Calculated properties

## WS2 in P-6m2
HSE06 + SOC results
undoped Seebeck coefficient with scattering by density of states (900 K): 635 μV/K

## IrSF in P3m1
r²SCAN + SOC results
remark: The undoped crystal's own electrons and holes change the coefficient by 10 μV/K or more up to 10¹⁸ per cm³ at 900 K, and the second set's often at heavier doping and lower temperature too. Those values hang on the gap, and on giving electrons and holes the same relaxation time. r2SCAN usually makes a gap too narrow. HSE06 gives these bands a gap of 1.90 eV
undoped Seebeck coefficient with scattering by density of states (600 K): 807 μV/K
undoped Seebeck coefficient with scattering by density of states (900 K): 503 μV/K